Simulation summary

β-CdP2 [P43212]
functional: r²SCAN
rate of change of the top mode's frequency with pressure: 6.3 cm-1/GPa
γi of the highest-frequency mode: 0.84
lowest Grüneisen parameter among modes from 50 cm-1 upward: -0.8
bulk modulus B: 62 GPa

Cu₂FeCrO₄ [P3̄m1, #164]
functional: r2SCAN+U shifted to the HSE06 gap
refractive index perpendicular to the c axis at 589 nm: 2.87
nc(589 nm): 2.65

Si₀.₃₅₁C₀.₆₄₉:H glass (6 at.% H, density 2.788 g/cm³)
functional: r2SCAN+rVV10
remark: a learned potential made the glass; this method failed its lab check; its conductivities tend to be low
Allen–Feldman thermal conductivity κAF at T = 600 K: 1.54 W/(m·K)

RbLuO₂(101̄1) (R3̄m) with a BaSe(100) (Fm3̄m) overlayer, lattice match 2
functional: r2SCAN+rVV10
ideal work of separation (W_sep): 0.334 J/m^2
shortest nearest-neighbour distance across the interface: 2.66 Å
interfacial dipole shift: 2.52 eV

Sn₄TiS₄Se₆ [P3m1, #156]
functional: PET-OMAD-S+D3(BJ) (machine-learned potential)
formation enthalpy: -0.59 eV/atom

C8H14O4 [P21/c]
functional: r2SCAN+rVV10
electron effective mass: 6.40 m0

AgFe(CO3)2 [R-3]
functional: r2SCAN+U and HSE06
largest ωLO among the polar modes: 1558 1/cm

carbon tetrafluoride phase II
functional: PET-OMAD-S+D3(BJ) (machine-learned potential)
remark: without LO-TO splitting
highest phonon wavenumber at q = 0 (without LO–TO splitting): 1247 1/cm